| formula | space group | method | mean imaginary dielectric constant ε₂ due to interband transitions at wavelengths of 800 to 2500 nm |
|---|---|---|---|
| SrIn$_2$Ge$_2$ | P-3m1 | r2SCAN | 5.9 |
| La3Y3MgS8 | R-3m | r2SCAN | 1.5 |
| MgNiGa$_6$ | R-3m | r2SCAN | 83 |
| Cu$_2$Au$_4$ZnIn | R-3m | r2SCAN | 19 |
| CaMg$_2$Cu | P4/nmm | r2SCAN | 38 |
| MAX-phase niobium germanium carbide | - | r2SCAN | 34 |
| Hf2RhZn | P4/mmm | r2SCAN | 33 |
| UCo$_4$B$_4$ | P4$_2$/nmc | r2SCAN | 35 |